Within harmonic phonons (r²SCAN+U, with PBEsol+U's Born charges), CoPt3O6 in Cmmm (element: Co) is found to have a square root of the one-axis MSD of cobalt atoms at 0 K calculated with r²SCAN+U of 0.0438 Å and a square root of the one-axis MSD of cobalt atoms at 298 K calculated with r²SCAN+U of 0.081 Å.